First-principles data

We ran PET-OMat-S (machine-learned potential) on Cr2Fe5 [I4/mmm] and found that its cell volume (14 atoms) is 159.9 Å³.
We ran r2SCAN+rVV10 on SeSnY₂ [I4₁/amd, No. 141] and found that its conventional cell volume (16 atoms) is 431.8 Å³.
When RuZn4Cd2 [I4/mmm] is calculated with HSE06 hybrid DFT, the unit cell volume is 241.0 Å³ and the number of atoms in the cell is 14.
We ran r2SCAN+D3(BJ) on Bi4P2Se3 [P-3m1] and found that its unit cell volume (Z = 1) is 242.9 Å³.
We ran r2SCAN+rVV10 on Cs3Ga2AlTe6 [C2/c] and found that its unit cell volume (48 atoms) is 1909 Å³ and its volume per atom is 39.78 Å³.
When AlO₃Y [Pmc2₁, No. 26] is calculated with r2SCAN meta-GGA, the unit cell volume (10 atoms) is 109.4 Å³.
When Ba₂ClCsH₄I₂Na₂ [I4/mmm, No. 139] is calculated with r2SCAN meta-GGA, the unit-cell volume is 641.8 Å³ and the number of formula units Z is 2.
We ran r2SCAN+rVV10 on Ti2MoSeTe5 [Cm] and found that its unit cell volume is 468.1 Å³, its number of atoms in the cell is 18 and its volume per atom is 26.01 Å³.
We ran DFT (PBEsol) on AuCa₂ [I4/mmm, No. 139] and found that its volume of the conventional unit cell (Z = 2) is 170.3 Å³.
We ran r2SCAN meta-GGA on B₄Bi₂Ta₂Zr [Immm, No. 71] and found that its unit cell volume (Z = 2) is 282.2 Å³.
When BaSe₃Te [P2₁/m, No. 11] is calculated with r2SCAN+rVV10, the unit-cell volume is 315.0 Å³ and the number of formula units Z is 2.
When Pa [Fm-3m] is calculated with r2SCAN meta-GGA, the volume of the unit cell (4 atoms) is 100.4 Å³.
When BiGeSbSe₄ [R3m, No. 160] is calculated with rev-vdW-DF2, the unit cell volume (hexagonal axes, Z = 3) is 559.5 Å³.
We ran MACE-MPA-0 (machine-learned potential) on CoMnSnTi [F-43m, No. 216] and found that its volume of the unit cell (Z = 4) is 230.9 Å³ and its volume per atom is 14.43 Å³.
We ran r2SCAN meta-GGA on Nb12CdSb3 [Fm-3] and found that its unit cell volume (Z = 4) is 1182 Å³.
When Ni₂Pd₂Sb₄Ti₃ [Pm, No. 6] is calculated with r2SCAN meta-GGA, the unit cell volume (Z = 1) is 202.2 Å³.
When Cr3S4-type FeS₄Ti₂ is calculated with r2SCAN meta-GGA, the unit-cell volume (Z = 2) is 237.0 Å³.
When BeHf [Pm-3m, No. 221] is calculated with DFT (PBE), the unit cell volume (Z = 1) is 30.42 Å³.
When Co₃Fe₂IrTi₆ [I4mm, No. 107] is calculated with DFT (PBEsol), the volume of the conventional unit cell (Z = 2) is 312.0 Å³ and the volume per atom is 13.00 Å³.
When hcp Ti is calculated with GFN1-xTB (tight binding), the unit cell volume is 36.52 Å³ and the number of atoms in the cell is 2.
We ran SevenNet-0 (machine-learned potential) on Mg3CuO4 [Pm-3m] and found that its unit-cell volume is 76.49 Å³ and its number of formula units Z is 1.
When VFe [Fd-3m] is calculated with OFR2, the cell volume (Z = 8) is 188.0 Å³.
When Al₂CuPtTi₂ [P-6m2, No. 187] is calculated with r2SCAN meta-GGA, the cell volume is 89.67 Å³ and the number of formula units Z is 1.
When Mn₂NPY [Cmcm, No. 63] is calculated with r2SCAN meta-GGA, the volume of the unit cell (Z = 4) is 278.4 Å³.